Calculated properties

| crystal | symmetry | system | theory | remark | result |
|---|---|---|---|---|---|
| CsCdInCl6 | #149 | - | r2SCAN+rVV10 | - | quadrupole coupling size (Cl) 19.2 MHz; highest NQR line (Cl) 10.8 MHz |
| perovskite Ti3AlC | - | ε_biax = -1.2% in the (001) plane | WC | - | volume 14.0 Å³ per atom |
| rutile ZnF2 | - | S substituting for F (S(F)) | r2SCAN with HSE06 band edges | further charges may be stable | unpaired electrons (charge +3) 0.00; unpaired electrons (charge +1) 2; unpaired electrons (charge 0) 1; unpaired electrons (charge -1) 0.00 |
| BaCuInSe3 | #63 | at 300 kelvin | r2SCAN+rVV10 | - | lattice thermal conductivity (a) 1.8 W/(m K); lattice thermal conductivity (b) 0.84 W/(m K); lattice thermal conductivity (c) 0.85 W/(m K) |